{"formula": "ErLuO₂(O₂)", "sg": "Cm, No. 8", "xc": "r2SCAN", "cell volume V (Z = 2) [Å³]": 146.9}
{"formula": "Ca₂MgO₃", "sg": "P3̄m1, No. 164", "xc": "PBEsol", "unit-cell volume (Z = 1) [Å³]": 72.75, "volume per atom [Å³]": 12.12}
{"formula": "Ta₈Co", "sg": "I4/mmm, No. 139", "xc": "r2SCAN", "unit cell volume [Å³]": 307.9, "number of atoms in the cell": 18}
{"formula": "La₄AgAu₃", "sg": "Pm, No. 6", "xc": "r2SCAN", "unit cell volume [Å³]": 222.4, "number of formula units Z": 1}